DFT results

Compound & Space group & Theory & Result \\
\hline
Zr4CBi4 & I4/mmm, No. 139 & GGA-PBEsol & volume of the conventional unit cell (Z = 2) 566.6 Å³ \\
ordered W0.5Mo0.5S0.25Se1.75 & P3m1, No. 156 & GFN1-xTB (tight binding) & volume of the conventional unit cell 228.6 Å³; number of atoms in the cell 12 \\
silver selenide Ag8Se & I4/mmm, No. 139 & r²SCAN+rVV10 & volume of the conventional unit cell (18 atoms) 314.6 Å³ \\
SnGe4Pb7 & P3m1 & PET-OMat-S (machine-learned potential) & volume of the conventional unit cell (Z = 1) 349.4 Å³ \\